According to RPA, on RPBE's structures, the (10-11) surface plane of hexagonal LaPd3Au2 in No. 191 has a ΔE_H* (RPA) of -0.52 eV, a ΔE_ads of CO at the RPA level of -1.13 eV and a ΔE_H* − ΔE_CO* at the RPA level of 0.61 eV.

According to RPA, on RPBE's structures, the (001) surface plane of tetragonal Li2MgPd2 in No. 139 (sites: 2) has a ΔE_H* (RPA) of -0.33 eV, a ΔE_ads of CO at the RPA level of -0.14 eV and a ΔE_H* − ΔE_CO* at the RPA level of -0.19 eV.